When interstitial Rb in Rb2PdF6 (space group Fm-3m) is calculated with HSE06 (remark: further charges may be stable), the transition level above valence band (+1/0) is 3.59 eV and the transition level below conduction band (+1/0) is 1.02 eV.
When C on As's site in MgSnAsP (space group I212121) is calculated with HSE06 (remark: further charges may be stable), the transition level above valence band (+1/-1) is 0.13 eV and the transition level below conduction band (+1/-1) is 1.58 eV.
We ran HSE06 on a gallium self-interstitial (Ga_i) in tetragonal silver gallium sulfide and found that its transition level above valence band (+3/+1) is 0.58 eV and its transition level below conduction band (+3/+1) is 1.67 eV.
We ran HSE06 on lithium at the zinc position (Li_Zn) in cubic Zn8TeSe7 (space group F-43m, #216) (site 16e at 0.62 0.62 0.62) and found that its transition level above valence band (0/-1) is 0.10 eV and its transition level below conduction band (0/-1) is 1.97 eV.
When a missing barium atom (v_Ba) in CaAl2Si2-type BaMg2As2 is calculated with HSE06, the transition level above valence band (-1/-2) is 0.37 eV and the transition level below conduction band (-1/-2) is 1.30 eV.
When a missing aluminum atom (v_Al) in rhombohedral ZnAlAsSe (space group R3m, #160) is calculated with HSE06, the transition level above valence band (0/-1) is 0.84 eV, the transition level below conduction band (0/-1) is 1.58 eV, the transition level above valence band (-1/-2) is 1.13 eV, the transition level below conduction band (-1/-2) is 1.28 eV, the transition level above valence band (-2/-3) is 1.75 eV and the transition level below conduction band (-2/-3) is 0.67 eV.
When a complex of an interstitial hydrogen atom and a missing gallium atom (H_i–v_Ga) in alpha-gallium nitride is calculated with HSE06, the transition level above valence band (+1/0) is 0.67 eV, the transition level below conduction band (+1/0) is 2.52 eV, the transition level above valence band (0/-1) is 1.29 eV, the transition level below conduction band (0/-1) is 1.90 eV, the transition level above valence band (-1/-2) is 1.74 eV and the transition level below conduction band (-1/-2) is 1.46 eV.
We ran HSE06 on an interstitial lithium atom (Li_i) in cubic barium fluoride (space group Fm-3m, #225) (remark: further charges may be stable) and found that its transition level above valence band (+1/0) is 7.81 eV and its transition level below conduction band (+1/0) is 0.95 eV.
When an interstitial hydrogen atom (H_i) in tetragonal Al2TeSe2 (space group I4_1md, #109) is calculated with HSE06, the transition level above valence band (+1/-1) is 1.44 eV and the transition level below conduction band (+1/-1) is 1.85 eV.
We ran DD-RSH-CAM on aluminum at the silicon position (Al_Si) in orthorhombic silica (SiO2) (space group C222_1, #20) (remark: further charges may be stable) and found that its transition level above valence band (0/-1) is 3.98 eV and its transition level below conduction band (0/-1) is 7.04 eV.
We ran HSE06 on an interstitial copper atom (Cu_i) in rhombohedral rhodium trifluoride (RhF3) (space group R-3c, #167) and found that its transition level above valence band (+1/0) is 2.60 eV, its transition level below conduction band (+1/0) is 0.55 eV, its transition level above valence band (0/-1) is 2.70 eV and its transition level below conduction band (0/-1) is 0.44 eV.
When Cl on O's site in C7H14N2O4 (space group P-1) (site 2i at 0.37 0.53 0.31) is calculated with r2SCAN+rVV10 with HSE06 band edges, the transition level above valence band (+1/0) is 3.43 eV and the transition level below conduction band (+1/0) is 2.56 eV.